Simulation summary

r2SCAN+rVV10 run on C16H10F4I2N6O2 (P-1) finished: formation enthalpy = -0.27 eV/atom
r2SCAN-L run on Ca2TeH2 (I4/mmm) finished: formation enthalpy = -1.12 eV/atom
r2SCAN+U+rVV10 run on Pd2CuBr6 (C2/c) finished: formation enthalpy = -0.36 eV/atom
revTPSS run on cerium tritelluride (CeTe3) (Cmcm) finished: formation enthalpy = -1.04 eV/atom
r²SCAN run on Hf3Ca4O10 (I4/mmm) finished: formation enthalpy = -3.54 eV/atom
r²SCAN run on Zr3Ir2PtAl3 (P-62m) finished: formation enthalpy = -1.06 eV/atom
r²SCAN run on Ga3MnSc3Si2 (P-62m) finished: formation enthalpy = -0.61 eV/atom
PET-OMat-S (machine-learned potential) run on CuIrMoW (Pmm2) finished: formation enthalpy = -0.02 eV/atom
r2SCAN+rVV10 run on SnLiKTe2 (C2/m) finished: formation enthalpy = -0.83 eV/atom
HSE06 run on wurtzite mercury selenide (P63mc) (remark: doubtful: it includes the strain energy of another functional's geometry) finished: formation enthalpy = -0.31 eV/atom [expt.: HgSe (F-43m): formation enthalpy = -43.3 kJ/mol]
r²SCAN run on AlZn3Sr2 (Fmmm) finished: formation enthalpy = -0.24 eV/atom
PBEsol run on Sn3CuAgPd7 (Imm2) finished: formation enthalpy = -0.42 eV/atom
r²SCAN run on Sn4InIr3Sr2 (P-4m2) finished: formation enthalpy = -0.45 eV/atom
r2SCAN+U+rVV10 run on CsRbFe2I8 (C2/m) finished: formation enthalpy = -0.76 eV/atom
r²SCAN run on indium (In) (P6/mmm), spin polarization neglected finished: formation enthalpy = 0.01 eV/atom
r²SCAN run on PaCu2F8 (I-42m) finished: formation enthalpy = -2.91 eV/atom
r2SCAN+rVV10 run on C14H8CuF4N4O4 (P-1) finished: formation enthalpy = -0.46 eV/atom
r²SCAN run on MoNbTi2 (C2/m) finished: formation enthalpy = -0.02 eV/atom
r2SCAN+rVV10 run on ordered Sn0.75Ge0.25Se (Pmn21) finished: formation enthalpy = -0.36 eV/atom
r2SCAN+U run on CoMg5O6 (C2/m) finished: formation enthalpy = -2.75 eV/atom
r²SCAN run on Ru5Y2B4 (Fmmm) finished: formation enthalpy = -0.54 eV/atom
r2SCAN+SOC run on V2B3 (Cmcm) (remark: doubtful: it includes the strain energy of another functional's geometry) finished: formation enthalpy = -0.85 eV/atom [expt.: formation enthalpy = -345.18 kJ/mol, or -0.71551 eV/atom (298 K)]
r2SCAN+U run on NiMnTeO6 (P42nm) finished: formation enthalpy = -1.44 eV/atom
r2SCAN+rVV10 run on BiCdNa (P63mc) finished: formation enthalpy = -0.33 eV/atom
HSE06 run on AuUAs2 (P4/nmm) (remark: doubtful: it includes the strain energy of another functional's geometry) finished: formation enthalpy = -0.75 eV/atom
r2SCAN+U run on CrV3P6O24 (R3) finished: formation enthalpy = -2.37 eV/atom
BEEF-vdW run on Ni2MgCa2 (Immm) finished: formation enthalpy = -0.19 eV/atom
r²SCAN run on Ag2Os5Hf6 (I4/mmm) finished: formation enthalpy = -0.57 eV/atom
r²SCAN run on CdCa2O3 (Immm) finished: formation enthalpy = -2.60 eV/atom
HSE06 run on Ba3SrPt4Te4 (C2/m) finished: formation enthalpy = -1.33 eV/atom
r²SCAN run on Zn5Au3Sr2 (P-4m2) finished: formation enthalpy = -0.41 eV/atom
r²SCAN run on Ir3U (Pm-3m) finished: formation enthalpy = -0.67 eV/atom